Computed values

According to DFT-PBEsol, WTeO6 (space group P4cc) has a cell volume V (Z = 2) of 211.2 Å³.